According to optB88-vdW, Al3RuTa2 [#194] (remark: doubtful: it includes the strain energy of another functional's geometry) has a formation energy of -0.38 eV/atom.
At the GGA-PBEsol level, Pb3In3Ir4 [#10] shows a formation energy of 0.12 eV/atom.
According to r²SCAN, InPtSi2 [#64] has a formation energy of -0.30 eV/atom.
At the r²SCAN level, Ti2FeRu3Rh2B2 [P2/m] shows a formation energy of -0.60 eV/atom.
According to r²SCAN, Sc5Si2Sb [#140] has a formation energy of -0.84 eV/atom.
At the GGA-PBEsol level, PbTlBr3 [#221] shows a formation energy of -0.86 eV/atom.
At the r2SCAN+rVV10 level, Hg3HfSe2Cl6 [P-3m1] shows a formation energy of -1.27 eV/atom.
According to r²SCAN, PdY4S2 [#63] has a formation energy of -1.57 eV/atom.
According to r²SCAN, Sc2SiSe [#166] has a formation energy of -1.33 eV/atom.
According to r²SCAN, chromium monoboride [#63] has a formation energy of -0.42 eV/atom. Measurements on CrB (Cmcm) find a formation enthalpy of -75.31 kJ/mol (298 K).
According to r2SCAN+SOC, Ir6NbTi5 [#71] (remark: doubtful: it includes the strain energy of another functional's geometry) has a formation energy of -0.92 eV/atom.
At the r2SCAN+rVV10 level, In2Hg3Se5S [#146] shows a formation energy of -0.44 eV/atom.
According to r2SCAN+U, TiZr4O5 [#157] has a formation energy of -2.89 eV/atom.
At the r2SCAN0 level, monoclinic gallium sesquioxide shows a formation energy of -2.15 eV/atom. In experiments on it, the formation enthalpy is -259.9 kcal/mol (298 K).
According to HSE06, Al4ZnRh [#141] (remark: doubtful: it includes the strain energy of another functional's geometry) has a formation energy of -0.44 eV/atom.
According to vdW-DF3-opt1, PbGe7 [#146] (remark: doubtful: it includes the strain energy of another functional's geometry) has a formation energy of 0.19 eV/atom.